Calculated properties

formula; symmetry; case; method; proportion of states on the magnetic ions at the poorer edge of the DMFT band gap, defined as 0 if the gap is absent or set by a broad band [%]; electronic heat capacity coefficient by DMFT [mJ/(mol K²)]; expt.
KCo2S2; I4/mmm, #139; double counting: fixed, kelvin: 600; PBEsol+DMFT at 600 K with a fixed double counting; 0.0; 74.5; -
NaRh2O4; Fd-3m; double counting: following, kelvin: 600; PBEsol+DMFT at 600 K; 0.0; 32.2; -
A-site-ordered perovskite NaCu3V4O12; -; -; PBEsol+DMFT at 600 K; 0.0; 90; -
δ-titanium(II) hydride (TiH2); Fm-3m, #225; double counting: fixed, kelvin: 600; PBEsol+DMFT at 600 K with a fixed double counting; 0.0; 6.3; TiH2 (phase not stated): Sommerfeld coefficient 4.5 mJ/(mol K²)